Calculated properties

formula; symmetry; case; method; plasma energy of the free electrons [eV]
intermetallic ScPtZn; Pnma; -; r2SCAN+rVV10, from the optical spectrum; 4.00
intermetallic Y2Ir2In; Immm; -; r2SCAN, from the optical spectrum; 3.78
HfRe; Pm-3m; wavelength: 800, thickness: 10; PBEsol, from the optical spectrum; 7.79
BaBeBP2; Pmc21; -; r2SCAN, from the optical spectrum; 2.63
Mg2Pt2SnSb (magnesium platinum tin antimonide); R3m; -; r2SCAN, from the optical spectrum; 6.21
Li5Pt2P2 (lithium platinum phosphide); R-3m; wavelength: 633, thickness: 10; r2SCAN, from the optical spectrum; 4.68
NbMoSeS2; P21/m; -; r2SCAN, from the optical spectrum; 2.59
intermetallic Li2AuBi; Fm-3m; -; r2SCAN, from the optical spectrum; 7.18
intermetallic Sc2Sn7; Immm; -; r2SCAN, from the optical spectrum; 5.04
Lu3Si5 (lutetium silicide); P-62m; -; r2SCAN, from the optical spectrum; 3.77
YBr2 (yttrium bromide); I4/mmm; -; r2SCAN+rVV10, from the optical spectrum; 2.98
intermetallic Zr2CoCu; Fm-3m; -; r2SCAN, from the optical spectrum; 4.64
tetragonal Ta5Si3; -; -; r2SCAN+rVV10, from the optical spectrum; 4.03
intermetallic ZrBe13; Fm-3c; -; r2SCAN, from the optical spectrum; 4.28
CaMgPb2; Fm-3m; wavelength: 555, thickness: 10; PBEsol, from the optical spectrum; 7.72
TlPbTe2Cl2; Cmcm; -; r2SCAN+rVV10, from the optical spectrum; 5.22